Calculated properties

## SrHfTeO6 (P-31c, trigonal), holes
HSE06 + spin-orbit coupling results
thermoelectric power (TEP) at 900 K with doping of 1e+18 per cubic centimetre: 837 μV/K
thermoelectric power (TEP) at 900 K with doping of 1e+19 per cubic centimetre: 639 μV/K
thermoelectric power (TEP) at 900 K with doping of 1e+20 per cubic centimetre: 441 μV/K
thermoelectric power (TEP) at 900 K with doping of 1e+21 per cubic centimetre: 244 μV/K

## TeSeO6 (R-3, rhombohedral)
AFQMC results
crystal binding energy relative to isolated atoms: 3.221 eV per atom

## MgBeSn2P4 (I-4, tetragonal)
r²SCAN results
average Bader volume of Mg: 6.5 Å3
average Bader volume of Be: 2.5 Å3
average Bader volume of Sn: 22.1 Å3
average Bader volume of P: 31.3 Å3

## LiTl2MoCl6 (R-3m, rhombohedral)
r2SCAN+U+rVV10 results
Vzz(Li): 0.029 ×10²¹ V/m²
asymmetry parameter of the electric field gradient at Li: 0.00
Li quadrupolar coupling constant CQ (absolute value): 0.028 MHz
highest nuclear quadrupole resonance frequency of lithium: 0.014 MHz

## Ag7Zn (Fm-3m, cubic)
r²SCAN results
average Ag Bader charge: -0.04 e
average Zn Bader charge: 0.30 e

## Zr6Ti4ZnAg (I4/mmm, tetragonal)
PET-MAD-S 1.6 (machine-learned potential) results
ΔHf: -0.02 eV per atom

## BeB2O4 (Pmn21, orthorhombic)
r²SCAN results
magnetic moment per atom: 0.00 μB per atom

## Hf3Nb3N (Fd-3m, cubic)
r²SCAN results
average volume per atom: 17.4 Å^3/atom

## Ba3MnU2S9 (P-3m1, trigonal)
HSE06 results
calculated smallest direct gap: 1.75 eV

## Li5Cu2Si2 (P-3m1)
r²SCAN results
shear modulus G: 40 GPa
Young modulus: 96 GPa

## FeCoPd4 (P4/mmm)
r²SCAN results
σ_abs/V for a small spherical nanoparticle in water at λ = 400–700 nm: 15 μm²/μm³
σ_abs/V for a small spherical nanoparticle in water at λ = 700–1350 nm: 4.1 μm²/μm³

## NaBa3PdO6 (R-3c)
r²SCAN results
Vzz(Na): -1.65 ×10²¹ V/m²
asymmetry parameter of the electric field gradient at Na: 0.00
Na quadrupolar coupling constant CQ (absolute value): 4.14 MHz
highest nuclear quadrupole resonance frequency of sodium: 2.07 MHz
Vzz(Ba): -11.9 ×10²¹ V/m²
asymmetry parameter of the electric field gradient at Ba: 0.74

## Zr6Al7 (R-3m)
r²SCAN results
L* value: 80
a* (CIELAB colour): 0.00
CIELAB b*: 5
chroma (C*ab): 5

## W2CrMn5B2 (P4/mbm)
r²SCAN results
average W Bader charge: 0.43 e
average Cr Bader charge: 0.32 e
average Mn Bader charge: 0.17 e
average B Bader charge: -1.02 e

## interfacial tellurium impurity on silicon lattice sites, NiSi(010) on Si(001), 0.84×10¹⁴/cm²
r²SCAN results
remark: a nearly equal site gives another shift; an idealized interface; this method failed its lab check
E(impurity at interface) − E(impurity in bulk Si): -1.37 eV
energy to transfer the dopant from the NiSi interior to the interface: -1.38 eV
ΔφBn, doped minus clean interface: -0.21 eV

## Au (111) on top of SrZnO2 (001)
r2SCAN+rVV10 results
closest atomic contact across the interface: 2.33 Å
dipole-induced potential shift at the interface: 1.09 eV

## Sn4TeS3 (Pm)
HSE06 results
calculated smallest direct gap: 1.11 eV
calculated fundamental gap including spin–orbit effects: 0.70 eV

## C12H15N3S (P-1)
r2SCAN+rVV10 results
DOS effective mass md* of the conduction band: 2.0 m0
NC (300 K): 6.9e+19 per cm³
energy offset of the second conduction band from the first: 0.52 eV
hole mass: 11 m0
m*_DOS,h: 5.9 m0
valence-band effective DOS at 300 K: 3.6e+20 per cm³

## layered LiNbO2, fluorine substitutional on oxygen
HSE06 results
remark: further charges may be stable
(+1/0) donor level above the valence band: 1.37 eV
(+1/0) donor level below the conduction band: 1.03 eV
(0/-1) acceptor level above the valence band: 1.63 eV
(0/-1) acceptor level below the conduction band: 0.78 eV

## amorphous silicon-carbon-nitrogen-hydrogen (29 at.% Si, 32 at.% C, 26 at.% N and 13 at.% H, ρ = 2.337 g/cm³)
r2SCAN+rVV10 results
remark: a learned potential made the glass
harmonic specific heat at 500 K: 1.12 J g⁻¹ K⁻¹
harmonic specific heat at 600 K: 1.21 J g⁻¹ K⁻¹

## KAl2Br8 (P-1)
HSE06 results
calculated smallest direct gap: 1.65 eV

## In2BPSb2 (I-4m2, tetragonal)
GGA-PBEsol results
remark: without LO-TO splitting
highest phonon wavenumber at q = 0 (without LO–TO splitting): 487 1/cm

## BaRh2Ge4S6 (Pbca, orthorhombic), phosphorus substitutional on sulfur, Wyckoff position 8c at (0.13, 0.22, 0.88), growth conditions giving the defect its lowest formation energy
r2SCAN with HSE06 band edges results
defect formation energy at the valence band maximum (q = -1): 1.78 eV

## IrNi5 (P-62m, hexagonal), under biaxial strain of +0.75% in the (0001) plane
r²SCAN results
average volume per atom: 11.4 Å^3/atom

## Nb7Cu (P4/mmm, tetragonal)
GFN1-xTB (tight binding) results
remark: without LO-TO splitting
highest phonon wavenumber at q = 0 (without LO–TO splitting): 172 1/cm

## Be2SiON2 (Pmc21, orthorhombic)
r²SCAN results
bulk modulus B0: 232 GPa

## Ag2CuInSe4 (I-42m, tetragonal), (100)-oriented surface, film thickness 14.2 Å
rMS-RPBEl results
work function φ: 5.31 eV

## Rb2ZnBr4 (P21/c, monoclinic)
r2SCAN+rVV10 results
average Rb Bader charge: 0.86 e
average Zn Bader charge: 1.00 e
average Br Bader charge: -0.68 e

## Li4NCl (R-3m, rhombohedral), under biaxial strain of +1% in the (0001) plane
GGA-PBEsol results
lowest zone-centre optic mode frequency (negative when imaginary): 135.3 1/cm
directionally averaged lattice thermal conductivity κL at 300 K: 2.835 W/m·K
basal-plane (⊥ c) lattice thermal conductivity at T = 300 K: 3.043 W/m·K
c-axis lattice thermal conductivity at 300 K: 2.418 W/m·K
mean phonon thermal conductivity κph at 300 K, excluding phonon-isotope scattering: 2.864 W/m·K

## Y2MgZn3 (P-3m1), (10-14) surface
r²SCAN results
work function φ: 3.64 eV

## FePt2 (I4/mmm, tetragonal)
r²SCAN results
density ρ: 17.18 g/cc
E_compound − E_competing phases: 5 meV/atom
crystal binding energy relative to isolated atoms: 5.65 eV per atom
density of states at the Fermi level: 0.57 per eV per atom

## Ti2BiN (P63/mmc)
r²SCAN results
N 2p PDOS per atom integrated over occupied states: 4.2
occupied N 2p band center relative to the Fermi level: -5.40 eV